DFT results

Ba₂SrSeO₆ (Fm3̄m); PET-OMAD-S (machine-learned potential); lowest optical phonon frequency at Γ (imaginary shown as negative): 54.54 cm^-1; linear CTE α_avg (300 K): 11.46 10⁻⁶/K; Grüneisen parameter at 300 K: 1.676; Cp(300 K): 205.5 J/(mol K); entropy at 298.15 K: 249.8 J/(mol K)
PdPt₂Ag₆ (C2/m); r2SCAN; E_hull: 69 meV atom⁻¹; energy of cohesion: 3.63 eV atom⁻¹; DOS at the Fermi level: 0.33 per eV per atom; Sommerfeld constant without mass enhancement: 7.02 mJ/(mol K²); calculated density: 12.73 g/cm3; formation energy E_f calculated with spin–orbit coupling (SOC): 0.008 eV atom⁻¹
TiCu₅Zn₄ (P4/mmm); r2SCAN; E_hull: 31 meV atom⁻¹; energy of cohesion: 3.12 eV atom⁻¹; DOS at the Fermi level: 0.36 per eV per atom; Sommerfeld constant without mass enhancement: 8.5 mJ/(mol K²); calculated density: 8.13 g/cm3
La2RuGe2 (C2/m); r2SCAN; E_hull: 61 meV atom⁻¹; energy of cohesion: 5.17 eV atom⁻¹; DOS at the Fermi level: 0.61 per eV per atom; Sommerfeld constant without mass enhancement: 7.20 mJ/(mol K²); calculated density: 7.31 g/cm3
CrFeNi₃ (C2/m); r2SCAN; E_hull: 125 meV atom⁻¹; energy of cohesion: 4.40 eV atom⁻¹; DOS at the Fermi level: 0.84 per eV per atom; Sommerfeld constant without mass enhancement: 9.90 mJ/(mol K²); calculated density: 8.32 g/cm3
CuSeO₄ (Pnma); harmonic phonons (r2SCAN, with PBEsol+U's Born charges); r²SCAN-calculated S_vib at 298 K: 121.8 J/(mol K); CV(298 K) from r2SCAN harmonic phonons: 110.4 J/(mol K); max. phonon frequency at q = 0 (r2SCAN, without NAC): 898 cm^-1; wavenumber of the largest imaginary mode at the r²SCAN level (written as negative, 0 if absent): 0 cm^-1; r2SCAN wavenumber of the lowest Γ-point optical phonon (negative when imaginary): 63 cm^-1; average phonon frequency (r2SCAN): 387 cm^-1
Zr₃Pd₂Pt (P2₁/m); r2SCAN; energy of cohesion: 6.01 eV atom⁻¹; DOS at the Fermi level: 0.69 per eV per atom; Sommerfeld constant without mass enhancement: 9.72 mJ/(mol K²); calculated density: 9.91 g/cm3; formation energy E_f calculated with spin–orbit coupling (SOC): -0.855 eV atom⁻¹
VSe2 (P-6m2), sheet, 1 layer; PBEsol+DMFT; γel: 15.282 mJ/(mol K²)